First-principles data

Ag6CuIn4Ni [Cm, No. 8] by BLYP (remark: doubtful: it includes the strain energy of another functional's geometry) => mixing enthalpy with respect to Amm2 Ag3CuIn2 and Amm2 Ag3NiIn2 0.049 meV atom⁻¹